DFT results

PBEsol+DMFT predicts that tetragonal BCCr$_{4}$ (I422) (+1.6% equibiaxial strain in (001)) has a linear specific heat coefficient γ of 15.798 mJ/(mol K²).
PBEsol+DMFT gives the (100) tetragonal CoIrTi$_{6}$ surface (I4/mmm) (film 4.3 angstroms in thickness) a linear specific heat coefficient γ of 33.856 mJ/(mol K²).
PBEsol+DMFT predicts that the (0001) trigonal CoRu$_{2}$ surface (P$\bar{3}$m1) (film 12.6 angstroms in thickness) has a linear specific heat coefficient γ of 19.137 mJ/(mol K²).
PBEsol+DMFT gives rhombohedral Co$_{3}$Hf$_{2}$Mn (R$\bar{3}$m) (-1% equibiaxial strain in (0001)) a linear specific heat coefficient γ of 47.646 mJ/(mol K²).